Computed values

1. La₅Sb₄As [Immm]: SevenNet-0 (machine-learned potential) conventional cell volume 679.0 Å³, number of formula units Z 2
2. fct CoPt: PBEsol cell volume (Z = 1) 25.90 Å³
3. RbNdTe₂ [R3̄m]: PBE volume of the conventional unit cell (hexagonal axes, 12 atoms) 482.0 Å³, volume per atom 40.17 Å³
4. LaMn₃AlN₄ [P2/m]: r2SCAN cell volume V (Z = 4) 433.1 Å³, volume per atom 12.03 Å³
5. Mg₂ZnHg₇S₆Se₄ [C2]: PET-OMat-S (machine-learned potential) volume of the conventional unit cell 1076 Å³, number of formula units Z 2, volume per atom 26.91 Å³
6. VMnB₂ [Amm2]: MACE-MPA-0 (machine-learned potential) volume of the conventional unit cell 68.60 Å³, number of formula units Z 2, volume per atom 8.575 Å³
7. RbCs₂TeH [P4/mmm]: r2SCAN volume of the unit cell (Z = 1) 197.7 Å³
8. BaSnS₂ [P2₁/c]: rev-vdW-DF2 unit cell volume (Z = 4) 462.2 Å³
9. Cs2Au2Br5I [Fmm2]: PET-OMat-S (machine-learned potential) cell volume 1554 Å³, number of formula units Z 4, volume per atom 38.85 Å³
10. TaWMo2Se8 [P-6m2]: GFN1-xTB (tight binding) cell volume V 232.1 Å³, number of atoms in the cell 12
11. CaLa₂PtN [P4/mmm]: PBEsol volume of the unit cell (5 atoms) 113.7 Å³
12. AgCrF₇ [Imma]: r2SCAN+U conventional cell volume (Z = 4) 540.4 Å³, volume per atom 15.01 Å³